Simulation summary

[MGGAC] Rb2GeClBr5 (I4mm) (remark: doubtful): hole mass (harmonic mean over directions) = 1.354 m_e